Calculated properties

[MACE-MPA-0 (machine-learned potential)] Hf3SnSe8 in P2: cell volume V (Z = 1) = 307.7 Å³
[PET-MAD-S 1.6 (machine-learned potential)] CaTiMoO₆ in P312: unit cell volume (Z = 1) = 113.0 Å³
[MACE-MPA-0 (machine-learned potential)] PbBeZn2Se4 in P3m1: cell volume V (8 atoms) = 202.2 Å³
[DFT-r2SCAN] Er2O2S in P-3m1: volume of the unit cell = 80.12 Å³, number of atoms in the cell = 5, volume per atom = 16.02 Å³
[r2SCAN0] β-K₂CO₃: volume of the unit cell = 368.2 Å³, number of formula units Z = 4
[DFT-PBE] Li₂Mn₃TaO₈ in C2/m: unit cell volume (28 atoms) = 311.0 Å³, volume per atom = 11.11 Å³
[r2SCAN+U+rVV10] MnFe6In4GaO18 in Pnnm: conventional cell volume = 678.0 Å³, number of atoms in the cell = 60
[SevenNet-0 (machine-learned potential)] Pb₂TiRuO₆ in Pmm2: volume of the conventional unit cell = 128.2 Å³, number of atoms in the cell = 10, volume per atom = 12.82 Å³
[DFT-PBEsol] NpIn₃ in Pm-3m: cell volume V (4 atoms) = 94.50 Å³
[DFT-r2SCAN] KSr2ScSi2O8 in P-3m1: unit cell volume (Z = 1) = 189.1 Å³
[DFT-r2SCAN] Al2(HPO3)3 in P63/m: volume of the unit cell (Z = 2) = 381.8 Å³, volume per atom = 11.23 Å³
[DFT-PBE] KIn₄ in I4/mmm: volume of the unit cell = 316.2 Å³, number of atoms in the cell = 10
[DFT-PBEsol] La₂Hf₂O₅Se₂ in I4/mmm: unit cell volume = 398.8 Å³, number of formula units Z = 2
[MS-B86bl] Cs3O4F in I4/mmm: cell volume (Z = 2) = 442.0 Å³
[r2SCAN0] Si₂ON₂ in Cmc2₁: volume of the conventional unit cell = 234.4 Å³, number of formula units Z = 4, volume per atom = 11.72 Å³
[DFT-PBEsol] vacancy-ordered double perovskite Rb₂SeBr₆: unit cell volume (36 atoms) = 1147 Å³
[DFT-r2SCAN] CaHg₃F₈ in Pm-3m: cell volume V (Z = 1) = 169.9 Å³
[MS1] Ba2CrNbO6 in Fm-3m (remark: not the ground state): unit-cell volume = 526.9 Å³, number of atoms in the cell = 40
[HSEsol] TlSiP in R3m: unit cell volume (hexagonal axes, 18 atoms) = 430.1 Å³
[LAK] antifluorite K₂Se: volume of the unit cell (Z = 4) = 449.4 Å³
[SOGGA] CdZn₄Te₅ in P3m1: volume of the unit cell (20 atoms) = 575.6 Å³
[r2SCAN+rVV10] Ga₃P₄ in Cm: cell volume V = 2773 Å³, number of formula units Z = 20
[r2SCAN+rVV10] GaMoTe₂ in C2/m: cell volume V = 1566 Å³, number of atoms in the cell = 48
[PET-MAD-S 1.6+D3(BJ) (machine-learned potential)] Na₂LiSb in P6₃/mmc: cell volume (8 atoms) = 198.5 Å³